r2SCAN+rVV10+SOC gives molybdenite (MoS2) [No. 194] (at p = 2 GPa) a H − H(1T) of -289.4 meV per atom.